Calculated properties

HSE06 predicts that the F_i-Ca_Hf complex in m-HfO2 (remark: Ca_Hf–F_i can rearrange into a lower defect; F_i can rearrange into a lower defect) has an E_b for E_F = E_v + E_g/2 (isolated defects minus complex) of 0.12 eV and an E_b for n-type limit, E_F = E_c (isolated defects minus complex) of 0.12 eV.
r²SCAN+rVV10 gives K3SbSeS3 (space group R3c) an in-plane (ab) hole effective mass of 2.9 m0 and a m_h* along c of 1.1 m0.